DFT results

Task: estimate the PW91 result for Al2GaInP3As in Cm.
Answer: unit-cell volume 370.4 Å³ and number of formula units Z 2